DFT results

DFT (PBEsol) run on Li2K2STe in No. 99 finished: unit cell volume = 149.8 Å³, number of formula units Z = 1
r²SCAN+rVV10 run on La8ZnBi5 in I-4 finished: unit cell volume (Z = 2) = 933.2 Å³, volume per atom = 33.33 Å³
r²SCAN+rVV10 run on Sc3InSTe5 in No. 8 finished: unit cell volume (Z = 2) = 600.9 Å³, volume per atom = 30.04 Å³
r²SCAN+rVV10 run on PuScCs2Br6 in No. 225 finished: unit cell volume (40 atoms) = 1419 Å³
DFT (PBEsol) run on CuAu-ordered CuInS2 in P-4m2 finished: unit cell volume (4 atoms) = 83.16 Å³, volume per atom = 20.79 Å³
SevenNet-0 (machine-learned potential) run on RbAgI2 in I-4m2 finished: unit cell volume = 328.2 Å³, number of atoms in the cell = 8, volume per atom = 41.02 Å³
r2SCAN meta-GGA run on ZrCa2S4 in No. 55 finished: unit cell volume (Z = 2) = 320.2 Å³
DFT (PBEsol) run on WMoPbBaO8 in No. 82 finished: unit cell volume = 374.6 Å³, number of atoms in the cell = 24
BLYP run on spinel iron(II) chromite finished: unit cell volume = 609.8 Å³, number of atoms in the cell = 56
HSE06+D3 run on Ag2SiO3 in Cmc21 finished: unit cell volume = 318.2 Å³, number of atoms in the cell = 24
PBEsol+D3 run on ordered Al0.8Ga0.2As in No. 82 finished: unit cell volume (20 atoms) = 458.0 Å³, volume per atom = 22.90 Å³
DFT (PBEsol) run on LiYS2 in R-3m finished: unit cell volume (hexagonal axes) = 235.5 Å³, number of atoms in the cell = 12, volume per atom = 19.62 Å³
SevenNet-0 (machine-learned potential) run on HgCu7S6Te2 in P3m1 finished: unit cell volume (16 atoms) = 324.8 Å³, volume per atom = 20.30 Å³
SCAN run on ZnAuY4 in No. 123 finished: unit cell volume = 159.7 Å³, number of atoms in the cell = 6
Stillinger-Weber (force field) run on Cd4S3Se in Pm finished: unit cell volume = 204.2 Å³, number of formula units Z = 1
r2SCAN meta-GGA run on Zr2N in No. 136 finished: unit cell volume = 96.83 Å³, number of atoms in the cell = 6
r2SCAN meta-GGA run on niobium dioxide in No. 141 finished: unit cell volume (Z = 4) = 141.8 Å³
PET-OMat-S (machine-learned potential) run on CdPtSc in No. 107 finished: unit cell volume = 114.2 Å³, number of atoms in the cell = 6
BEEF-vdW run on SnHf2Se6 in No. 162 finished: unit cell volume (9 atoms) = 257.6 Å³, volume per atom = 28.62 Å³
HSE06 hybrid DFT run on ScAl2GaN4 in Cmmm finished: unit cell volume (16 atoms) = 149.8 Å³, volume per atom = 9.362 Å³
r2SCAN meta-GGA run on BaSrNF in R3m finished: unit cell volume (hexagonal axes) = 248.2 Å³, number of formula units Z = 3
DFT (PBEsol) run on W2Si3Ge in No. 38 finished: unit cell volume = 165.5 Å³, number of formula units Z = 2, volume per atom = 13.79 Å³
r²SCAN+D3(BJ) run on WTi2S4Se2 in P-6m2 finished: unit cell volume (9 atoms) = 180.4 Å³, volume per atom = 20.04 Å³
SevenNet-l3i5+D3(BJ) (machine-learned potential) run on SnTiSr2O6 in No. 87 finished: unit cell volume = 254.7 Å³, number of formula units Z = 2